DFT results

With r2SCAN with HSE06 band edges, we obtain for a Si_Al center in ABW-type RbAlSiO4 (in the growth limit that most favours this defect) (remark: further charges may be stable) a formation energy with Fermi level at valence band top (charge +1) of -4.44 eV and a formation energy with Fermi level at valence band top (charge -1) of 7.77 eV.
With r2SCAN with HSE06 band edges, we obtain for Cu vacancy in CuGa3As2Se2 [P-4m2] (in the growth that favours it most) a formation energy with Fermi level at valence band top (charge 0) of 0.59 eV and a formation energy with Fermi level at valence band top (charge -1) of 0.65 eV.
With r2SCAN with HSE06 band edges, we obtain for a Ga_N center in La2GaN3 [No. 15] (4e site (0, 0.99, 0.25), in equilibrium with the decomposition products of the host) (remark: further charges may be stable) a formation energy with Fermi level at valence band top (charge +4) of -1.27 eV, a formation energy with Fermi level at valence band top (charge +3) of 0.49 eV, a formation energy with Fermi level at valence band top (charge +2) of 1.58 eV, a formation energy with Fermi level at valence band top (charge +1) of 3.02 eV, a formation energy with Fermi level at valence band top (charge 0) of 4.48 eV and a formation energy with Fermi level at valence band top (charge -1) of 6.26 eV.
Calculations on an In_i center in spinel ZnIn2O4 (in the growth limit that most favours this defect) with r2SCAN with HSE06 band edges (remark: further charges may be stable) yield a formation energy with Fermi level at valence band top (charge +3) of -6.54 eV, a formation energy with Fermi level at valence band top (charge +2) of -3.83 eV and a formation energy with Fermi level at valence band top (charge 0) of 1.94 eV.
Calculations on O on N's site in Ti3O3N2 [Cm] (site 2a at 0.82 0 0.06, in equilibrium with the phases into which the crystal would decompose) with r2SCAN with HSE06 band edges (remark: further charges may be stable) yield a formation energy with Fermi level at valence band top (charge +1) of -2.42 eV.
With r2SCAN+rVV10 with HSE06 band edges, we obtain for S vacancy in PtS2 [R-3m] (in the growth that favours it most) a formation energy with Fermi level at valence band top (charge +1) of 1.45 eV, a formation energy with Fermi level at valence band top (charge 0) of 1.83 eV, a formation energy with Fermi level at valence band top (charge -1) of 3.17 eV, a formation energy with Fermi level at valence band top (charge -2) of 4.92 eV, a formation energy with Fermi level at valence band top (charge -3) of 7.06 eV and a formation energy with Fermi level at valence band top (charge -4) of 9.40 eV.
With r2SCAN+rVV10 with HSE06 band edges, we obtain for a Zr_Sc center in ScOCl [No. 59] (in the growth limit that most favours this defect) a formation energy with Fermi level at valence band top (charge +1) of -3.97 eV, a formation energy with Fermi level at valence band top (charge 0) of 0.84 eV, a formation energy with Fermi level at valence band top (charge -1) of 6.21 eV, a formation energy with Fermi level at valence band top (charge -2) of 12.00 eV and a formation energy with Fermi level at valence band top (charge -3) of 18.14 eV.
With r2SCAN with HSE06 band edges, we obtain for a H_i center in BaB2Se6 [No. 64] (in the growth limit that most favours this defect) a formation energy with Fermi level at valence band top (charge +1) of 0.67 eV and a formation energy with Fermi level at valence band top (charge -1) of 2.26 eV.
With r2SCAN+rVV10 with HSE06 band edges, we obtain for a F_Te center in InSiTe3 [No. 12] (Wyckoff 8j, (x, y, z) = (0.24, 0.17, 0.74), defect E_f minimized over growth conditions) a formation energy with Fermi level at valence band top (charge +1) of 0.22 eV, a formation energy with Fermi level at valence band top (charge 0) of 1.29 eV and a formation energy with Fermi level at valence band top (charge -1) of 2.95 eV.
Calculations on Li on Sr's site in Sr3AlAs3 [Cmce] (site 8f at 0 0.17 0.15, in the growth that favours it most) with r2SCAN+rVV10 with HSE06 band edges (remark: further charges may be stable) yield a formation energy with Fermi level at valence band top (charge 0) of 1.38 eV and a formation energy with Fermi level at valence band top (charge -1) of 1.67 eV.
Calculations on an O_Bi center in antiperovskite Sr3BiN (in the growth limit that most favours this defect) with r2SCAN+rVV10 with HSE06 band edges yield a formation energy with Fermi level at valence band top (charge +1) of 2.08 eV, a formation energy with Fermi level at valence band top (charge 0) of 2.57 eV and a formation energy with Fermi level at valence band top (charge -1) of 3.63 eV.
With r2SCAN+rVV10 with HSE06 band edges, we obtain for a K_i center in antifluorite K2Te (in the growth limit that most favours this defect) a formation energy with Fermi level at valence band top (charge +1) of -2.29 eV and a formation energy with Fermi level at valence band top (charge 0) of 0.56 eV.
Calculations on a H_i center in SrBe2N2 [No. 140] (in the growth limit that most favours this defect) with r2SCAN with HSE06 band edges yield a formation energy with Fermi level at valence band top (charge +1) of -0.56 eV and a formation energy with Fermi level at valence band top (charge -1) of 3.87 eV.
Calculations on a V_Si center in Li2CdSiS4 [No. 31] (in the growth limit that most favours this defect) with r2SCAN with HSE06 band edges (remark: further charges may be stable) yield a formation energy with Fermi level at valence band top (charge +3) of -0.26 eV, a formation energy with Fermi level at valence band top (charge +2) of -0.52 eV, a formation energy with Fermi level at valence band top (charge +1) of 0.86 eV, a formation energy with Fermi level at valence band top (charge 0) of 2.43 eV, a formation energy with Fermi level at valence band top (charge -1) of 4.65 eV and a formation energy with Fermi level at valence band top (charge -2) of 6.12 eV.
Calculations on a Cl_O center in CaC2O4 [No. 53] (Wyckoff position 4h (0, 0.47, 0.18), at the chemical potential limit most favourable to the defect) with r2SCAN with HSE06 band edges yield a formation energy with Fermi level at valence band top (charge 0) of 2.09 eV and a formation energy with Fermi level at valence band top (charge -1) of 6.86 eV.
Calculations on a N_i center in beta-Li3BN2 (in the growth limit that most favours this defect) with r2SCAN with HSE06 band edges yield a formation energy with Fermi level at valence band top (charge +1) of 3.25 eV, a formation energy with Fermi level at valence band top (charge 0) of 3.93 eV, a formation energy with Fermi level at valence band top (charge -1) of 6.21 eV, a formation energy with Fermi level at valence band top (charge -2) of 9.16 eV and a formation energy with Fermi level at valence band top (charge -3) of 12.49 eV.
Calculations on thulium on the actinium site in monoclinic Cs$_2$Ac$_2$ZrSe$_6$ [C2/m] (in the growth that favours it most) with r2SCAN+rVV10 with HSE06 band edges yield a formation energy with Fermi level at valence band top (charge +2) of -0.51 eV, a formation energy with Fermi level at valence band top (charge +1) of -0.45 eV and a formation energy with Fermi level at valence band top (charge 0) of 0.06 eV.
Calculations on a Ga_i center in Ga4AlSb5 [No. 160] (in the growth limit that most favours this defect) with r2SCAN+rVV10 with HSE06 band edges (remark: further charges may be stable) yield a formation energy with Fermi level at valence band top (charge +1) of 1.42 eV and a formation energy with Fermi level at valence band top (charge 0) of 2.38 eV.
Calculations on Ba on Y's site in BaY2Te4 [Pnma] (site 4c at 0.06 0.25 0.39, in the growth that favours it most) with r2SCAN+rVV10 with HSE06 band edges yield a formation energy with Fermi level at valence band top (charge 0) of 1.38 eV and a formation energy with Fermi level at valence band top (charge -1) of 1.41 eV.
Calculations on a Sc_Mo center in orthorhombic Sc2Mo3O12 (8d site (0.14, 0.4, 0.38), growth conditions most favorable to the defect) with r2SCAN with HSE06 band edges yield a formation energy with Fermi level at valence band top (charge +1) of 4.05 eV, a formation energy with Fermi level at valence band top (charge 0) of 5.88 eV, a formation energy with Fermi level at valence band top (charge -1) of 8.76 eV and a formation energy with Fermi level at valence band top (charge -2) of 11.67 eV.
Calculations on a V_Mg center in forsterite (Mg2SiO4) [No. 62] (Wyckoff position 4a at (0, 0, 0), chemical potentials most favourable to the defect) with r2SCAN with HSE06 band edges (remark: further charges may be stable) yield a formation energy with Fermi level at valence band top (charge +2) of 4.12 eV, a formation energy with Fermi level at valence band top (charge -1) of 5.28 eV and a formation energy with Fermi level at valence band top (charge -2) of 8.13 eV.
With r2SCAN+rVV10 with HSE06 band edges, we obtain for a Ti_Ta center in Tl3Cu3Ta2S8 [No. 5] (in the growth limit that most favours this defect) (remark: further charges may be stable) a formation energy with Fermi level at valence band top (charge +1) of 1.56 eV, a formation energy with Fermi level at valence band top (charge 0) of 1.06 eV and a formation energy with Fermi level at valence band top (charge -1) of 1.29 eV.
Calculations on interstitial O in α-PbO [P4/nmm] (in the growth that favours it most) with r2SCAN+rVV10 with HSE06 band edges (remark: further charges may be stable) yield a formation energy with Fermi level at valence band top (charge 0) of 0.87 eV and a formation energy with Fermi level at valence band top (charge -2) of 3.50 eV.
Calculations on a S_W center in W3Se4S2 [No. 187] (2h position, fractional coordinates 1/3, 2/3, 0.32, in the growth environment where the defect forms most easily) with r2SCAN+rVV10 with HSE06 band edges (remark: further charges may be stable; The perfect crystal gains by a distortion that a defect or a carrier set off in another calculation, so it is probably unstable at 0 K, and these numbers are for the undistorted form) yield a formation energy with Fermi level at valence band top (charge +1) of 3.50 eV, a formation energy with Fermi level at valence band top (charge 0) of 3.70 eV, a formation energy with Fermi level at valence band top (charge -1) of 4.70 eV and a formation energy with Fermi level at valence band top (charge -2) of 5.91 eV.
Calculations on a Sn_Bi center in BiTeI [No. 11] (equilibrated with the crystal's decomposition phases) with r2SCAN+rVV10 with HSE06 band edges yield a formation energy with Fermi level at valence band top (charge +1) of 0.13 eV, a formation energy with Fermi level at valence band top (charge 0) of 0.64 eV and a formation energy with Fermi level at valence band top (charge -1) of 1.39 eV.
With r2SCAN with HSE06 band edges, we obtain for a Sr_Ta center in Sr2CoTaO6 [No. 225] (in the growth limit that most favours this defect) (remark: further charges may be stable) a formation energy with Fermi level at valence band top (charge -3) of 10.60 eV.
With r2SCAN+rVV10 with HSE06 band edges, we obtain for an O_N center in LiAl(NH2)4 [No. 14] (4e site (0.31, 0.24, 0.02), in equilibrium with the decomposition products of the host) (remark: further charges may be stable) a formation energy with Fermi level at valence band top (charge +1) of -1.65 eV and a formation energy with Fermi level at valence band top (charge -1) of 5.85 eV.
Calculations on a Sb_Sn center in Ag2HgSnTe3S [No. 8] (in the growth limit that most favours this defect) with r2SCAN+rVV10 with HSE06 band edges yield a formation energy with Fermi level at valence band top (charge +1) of 0.38 eV, a formation energy with Fermi level at valence band top (charge 0) of 0.73 eV and a formation energy with Fermi level at valence band top (charge -1) of 1.33 eV.
Calculations on a F_i center in PtF4 [No. 43] (in the growth limit that most favours this defect) with r2SCAN with HSE06 band edges yield a formation energy with Fermi level at valence band top (charge +1) of 1.43 eV, a formation energy with Fermi level at valence band top (charge 0) of 2.08 eV and a formation energy with Fermi level at valence band top (charge -1) of 4.09 eV.
Calculations on an Y_Al center in YAG (Y3Al5O12) (Wyckoff position 16a at (0, 0, 0), chemical potentials most favourable to the defect) with r2SCAN with HSE06 band edges yield a formation energy with Fermi level at valence band top (charge 0) of 1.11 eV.
Calculations on Ag on Bi's site in rhombohedral AgBiSe2 [R-3m] (in the growth that favours it most) with r2SCAN with HSE06 band edges (remark: further charges may be stable) yield a formation energy with Fermi level at valence band top (charge 0) of 1.05 eV, a formation energy with Fermi level at valence band top (charge -1) of 1.05 eV and a formation energy with Fermi level at valence band top (charge -2) of 1.05 eV.
Calculations on a S_As center in CdInAsS [No. 160] (in the growth limit that most favours this defect) with r2SCAN+rVV10 with HSE06 band edges yield a formation energy with Fermi level at valence band top (charge +1) of -0.56 eV and a formation energy with Fermi level at valence band top (charge 0) of 0.34 eV.